Simulation summary

Within r2SCAN, double perovskite La2MgO6Ti is found to have an energy of formation of -3.5 eV per atom.